DFT results

At the r²SCAN level, LiHg₂Si₂ (P4/mbm) shows a cell volume (Z = 2) of 195.8 Å³. At the LAK level, ScPtAs (F-43m) shows a cell volume of 237.4 Å³ and a number of formula units Z of 4. According to r²SCAN, BaAu (Pnma) has a cell volume of 267.8 Å³, a number of formula units Z of 4 and a volume per atom of 33.48 Å³. At the LDA level, Ti₆PdAg (Pm-3) shows a cell volume of 123.1 Å³ and a number of formula units Z of 1.